DFT results

r2SCAN predicts that hexagonal Sr₃PtAl₃Ge₂ [#189] has an avg. Bader charge (Sr) of 1.30 e, an avg. Bader charge (Pt) of -3.03 e, an avg. Bader charge (Al) of 0.85 e and an avg. Bader charge (Ge) of -1.72 e. r2SCAN gives tetragonal LiZr₃In₄ [#123] an avg. Bader charge (Li) of 0.84 e, an avg. Bader charge (Zr) of 0.88 e and an avg. Bader charge (In) of -0.87 e.